Simulation summary

Q: What does HSE06 with spin-orbit coupling where it matters, at 300 K give for GaAl3O6 in R3, No. 146?
A: The density-of-states mass of the electrons in HSE06 is 0.39 mₑ.

Task: estimate the r2SCAN result for Yb2AmTaO6 in P21/c, No. 14.
Answer: states at the Fermi level per eV per atom of its element (Yb 5d) 0.032, states at the Fermi level per eV per atom of its element (Yb 4f) 2.94, states at the Fermi level per eV per atom of its element (Am 6d) 0.042, states at the Fermi level per eV per atom of its element (Am 5f) 2.18, states at the Fermi level per eV per atom of its element (Ta 5d) 0.086 and states at the Fermi level per eV per atom of its element (O 2p) 0.043

Task: estimate the r2SCAN shifted to the HSE06 gap result for Ca2GeS4 in P21.
Answer: refractive index at 589 nm (along b) 2.31, refractive index at 589 nm (along c) 2.32 and refractive index at 589 nm (perpendicular to the bc plane) 2.35

Q: What does r2SCAN give for Cs4Np3Si4O17 in C2/m, No. 12?
A: The formation energy is -3.02 eV per atom.

Task: estimate the HSE06 + spin-orbit coupling result for free holes in C2H5KN3O3PS2 in P-1, No. 2 (remark: The holes are so heavy that they may hop rather than move in bands, which the calculation assumes).
Answer: Seebeck coefficient at 600 K (doping 1e+18 per cm³) 745 μV/K, Seebeck coefficient at 600 K (doping 1e+19 per cm³) 546 μV/K, Seebeck coefficient at 600 K (doping 1e+20 per cm³) 347 μV/K and Seebeck coefficient at 600 K (doping 1e+21 per cm³) 143 μV/K

Task: estimate the r2SCAN with HSE06 band edges result for the Lu/ZnTe(001) metal-semiconductor junction (remark: this method failed a lab check: a barrier's change between two contacts on one III–V crystal; this method failed a lab check: a barrier's change between two nitrides or other such compounds on Si or Ge).
Answer: electron barrier 0.682 eV and hole barrier 1.28 eV

Task: estimate the HSE06 result for CaFeGaO4 in Cmcm, No. 63.
Answer: sizes of the largest moments within atomic spheres (Fe) 3.82 μB and sizes of the largest moments within atomic spheres (O) 0.15 μB

Q: What does r2SCAN give for La3Ni2Si2N3 in I4/mmm, No. 139?
A: The bulk modulus is 145 GPa.